Simulation summary

Sr4P2O in Cmce, orthorhombic by r2SCAN+rVV10 shifted to the HSE06 gap -> refractive index at 589 nm (along a) 3.02, refractive index at 589 nm (along b) 2.69, refractive index at 589 nm (along c) 3.07
forsterite (magnesium orthosilicate) in Pnma, orthorhombic by r2SCAN shifted to the HSE06 gap -> refractive index at 589 nm (along a) 1.63, refractive index at 589 nm (along b) 1.64, refractive index at 589 nm (along c) 1.65 [observed: refractive index 1.63 (forsterite, at 589 nm, single listed value), refractive index 1.65 (orthorhombic, at 589 nm)]
CdCN3H6I3 in Cc, monoclinic by r2SCAN+rVV10 shifted to the HSE06 gap -> refractive index at 589 nm (nearly perpendicular to the bc plane) 1.90, refractive index at 589 nm (at 4° from c) 1.94, refractive index at 589 nm (along b) 1.99
Cd3In2S6 in R3, rhombohedral by r2SCAN+rVV10 shifted to the HSE06 gap -> refractive index at 589 nm (across c) 2.46, refractive index at 589 nm (along c) 2.50